First-principles data

Calculations on monoclinic potassium lithium zinc oxide (KLiZn3O4) (space group #8) with HSE06 yield an electron Fermi-surface complexity factor calculated with the HSE06 hybrid functional of 1, a HSE06 conduction-band effective mass in the light-mass direction of 0.33 mₑ, a HSE06 electron effective mass along the heaviest direction of 0.40 mₑ, an assured n-type complexity factor calculated with the HSE06 hybrid functional of 0.98, an assured electron density-of-states effective mass (HSE06) of 0.35 mₑ and a minimum direct CB1–CB2 splitting near the CBM (HSE06, up to 5 eV) of 4.22 eV.
With r²SCAN with HSE06 band edges, we obtain for a Nb atom occupying a Ti lattice site (Nb_Ti) in tetragonal lead(II) titanate (remark: further charges may be stable) a N_unpaired (q = +1) of 0.00 and a N_unpaired (q = 0) of 1.
Calculations on hexagonal CsCdNO3Br2 (space group #194) with r²SCAN+rVV10, averaged at 300 K yield an average effective mass of holes of 4.58 mₑ.
With r2SCAN, we obtain for cubic intermetallic Sr6Mg23 (space group #225) (remark: metallic, and in good metals electrons carry most of the heat) a bulk-to-shear modulus ratio of 1.54, a speed of longitudinal sound waves of 5.06 km/s, a transverse wave speed cT of 2.98 km/s, a Debye velocity of 3.31 km/s, a characteristic Debye temperature Θ of 322 K and a minimum lattice thermal conductivity of 0.66 W m-1 K-1.
With HSE06, we obtain for tetragonal yttrium nickel palladium arsenide (Y2Ni3PdAs4) (space group #115) a calculated energy gap of 0.00 eV.
Calculations on orthorhombic intermetallic FeCo5Pt12 (space group #65) with r2SCAN yield a total magnetic moment per atom of 0.97 Bohr magnetons per atom.
With PBEsol, we obtain for wurtzite beryllium monosulfide (space group #186) (biaxial ε∥ = +0.75%, (11-20) plane) (remark: without LO-TO splitting) an ω_max(Γ) of 601 cm^-1.
With r2SCAN, we obtain for tetragonal barium palladium ruthenium oxide (Ba2PdRuO6) (space group #87) a mean atomic volume of 14.0 Å3/atom.
Calculations on tetragonal magnesium platinum arsenide (MgPt7As2) (space group #139) with r2SCAN yield a number of 5d electrons per platinum atom in filled states of 9.0, an occupied Pt 5d band center relative to the Fermi level of -3.39 eV, a number of 4s electrons per arsenic atom in filled states of 1.6, an occupied As 4s band center relative to the Fermi level of -12.58 eV, a number of 4p electrons per arsenic atom in filled states of 3.4 and an occupied As 4p band center relative to the Fermi level of -5.69 eV.
With HSE06, we obtain for tetragonal intermetallic Ta4Pd (space group #87) a wavenumber of the lowest-lying optical phonon at the Brillouin zone centre (negative if imaginary) of 119.8 cm^-1.
With r²SCAN+rVV10, we obtain for rhombohedral Ge2Se3 (space group #166) (at T = 600 K) a frequency below which phonons contribute 50% of κL in 100 nm grains of 61 cm^-1 and a frequency below which phonons contribute 90% of κL in 100 nm grains of 118 cm^-1.
With TASK, we obtain for Ga2S2Te (space group I41md) (+1% uniaxial strain along [100], other dimensions held) (remark: doubtful) an effective mass of electrons of 0.54 mₑ.